Simulation summary

Compound	Symmetry	Method	Remark	Result
hexagonal intermetallic Sc<sub>2</sub>Pd<sub>3</sub>Ag<sub>3</sub>	P6<sub>3</sub>/mmc, hexagonal	r²SCAN	-	cell volume V (Z = 2) 267.5 Å³; volume per atom 16.72 Å³
tetragonal lead titanium tin oxide (Pb<sub>2</sub>TiSnO<sub>6</sub>)	P4/mmm, tetragonal	PBE	-	cell volume V 133.9 Å³; number of atoms in the cell 10
rhombohedral bismuth platinum telluride (Bi<sub>2</sub>PtTe<sub>4</sub>)	R-3m, rhombohedral	r²SCAN+D4	-	cell volume V (hexagonal axes) 632.5 Å³; number of formula units Z 3; volume per atom 30.12 Å³
Cu2ZnGeTe4	I-4	BEEF-vdW	-	cell volume V 461.9 Å³; number of formula units Z 2
hexagonal vanadium chromium gallium carbide (VCrGaC)	P6<sub>3</sub>mc, hexagonal	MACE-MPA-0 (machine-learned potential)	-	cell volume V (Z = 2) 93.89 Å³
tetragonal intermetallic LaCoGa<sub>5</sub>	P4/mmm, tetragonal	PBEsol	-	cell volume V (7 atoms) 126.2 Å³
orthorhombic Cs<sub>2</sub>FeO(PO<sub>4</sub>)	C222<sub>1</sub>, orthorhombic	r²SCAN+U	-	cell volume V 732.2 Å³; number of atoms in the cell 36
hexagonal chromium(III) fluoride	P6<sub>3</sub>/mmc, hexagonal	PBE	-	cell volume V (16 atoms) 251.7 Å³
cubic cesium molybdenum zinc fluoride (Cs<sub>2</sub>MoZnF<sub>6</sub>)	Fm-3m, cubic	PBE	-	cell volume V 957.9 Å³; number of atoms in the cell 40
K3Na6As2P	Immm	PET-OMat-S (machine-learned potential)	-	cell volume V 605.6 Å³; number of formula units Z 2
orthorhombic strontium manganese titanium oxide (Sr<sub>2</sub>MnTiO<sub>5</sub>)	Ima2, orthorhombic	r²SCAN+U	-	cell volume V (36 atoms) 493.9 Å³; volume per atom 13.72 Å³
tetragonal Ba<sub>2</sub>MnZn<sub>2</sub>Sb<sub>2</sub>O<sub>2</sub>	I4/mmm, tetragonal	r²SCAN+rVV10	-	cell volume V (18 atoms) 379.7 Å³
rhombohedral PtCoOSe	R3m, rhombohedral	MACE-MPA-0 (machine-learned potential)	doubtful: it relaxed to a cell whose proportions differ from the given one's by over 8%	cell volume V (hexagonal axes) 178.4 Å³; number of atoms in the cell 12; volume per atom 14.86 Å³
hexagonal magnesium lead sulfide (MgPbS<sub>2</sub>)	P6<sub>3</sub>mc, hexagonal	LDA	-	cell volume V 194.4 Å³; number of atoms in the cell 8; volume per atom 24.31 Å³
monoclinic zirconium tantalum tungsten carbide (ZrTa<sub>2</sub>WC<sub>4</sub>)	C2/m, monoclinic	r²SCAN+D3(BJ)+SOC	-	cell volume V 179.2 Å³; number of atoms in the cell 16
hexagonal zirconium ruthenium aluminum carbide (Zr<sub>4</sub>RuAlC<sub>2</sub>)	P-6m2, hexagonal	HSE06	-	cell volume V (8 atoms) 130.2 Å³